| crystal | symmetry | functional | remark | K/G | longitudinal wave velocity [km s⁻¹] | transverse speed of sound [km s⁻¹] | Debye-averaged speed of sound [km s⁻¹] | θD [K] | minimum lattice thermal conductivity κ_min [W/mK] |
|---|---|---|---|---|---|---|---|---|---|
| Sn5S6 | C2/m | r²SCAN+rVV10 | - | 2.03 | 3.79 | 2.07 | 2.31 | 237 | 0.53 |
| IrRuMgSi | F-43m | r2SCAN | metallic, and in good metals electrons carry most of the heat | 2.02 | 5.90 | 3.22 | 3.59 | 453 | 1.2 |
| cubic NiGdSb | - | r2SCAN | - | 1.67 | 4.45 | 2.57 | 2.85 | 305 | 0.69 |
| AlRhNiSc | F-43m | r2SCAN | metallic, and in good metals electrons carry most of the heat | 5.14 | 5.43 | 2.13 | 2.42 | 297 | 0.92 |
| ScFe3B2 | P6/mmm | r2SCAN | metallic, and in good metals electrons carry most of the heat | 2.07 | 7.29 | 3.95 | 4.41 | 596 | 1.7 |
| HoMnO3 (holmium manganite) | P63cm | r²SCAN+U | - | 2.17 | 6.18 | 3.30 | 3.69 | 476 | 1.3 |
| InCu2BaSe4 | I-42m | r²SCAN+rVV10 | metallic, and in good metals electrons carry most of the heat | 2.80 | 3.68 | 1.81 | 2.03 | 207 | 0.48 |
| YSeF (yttrium fluoroselenide) | P-6m2 | r2SCAN | - | 2.01 | 5.41 | 2.96 | 3.30 | 373 | 0.91 |
| ScTiIr2 | P4/mmm | r2SCAN | metallic, and in good metals electrons carry most of the heat | 2.19 | 5.06 | 2.70 | 3.01 | 358 | 0.92 |
| GaIn2Hf | I4/mmm | r2SCAN | metallic, and in good metals electrons carry most of the heat | 1.59 | 4.26 | 2.49 | 2.76 | 302 | 0.69 |
| MnBiSr2S5 | Cmc21 | r2SCAN | - | 2.32 | 4.07 | 2.13 | 2.38 | 244 | 0.55 |
| Zr8O3N | C2/m | r2SCAN | metallic, and in good metals electrons carry most of the heat | 1.72 | 6.70 | 3.84 | 4.27 | 502 | 1.3 |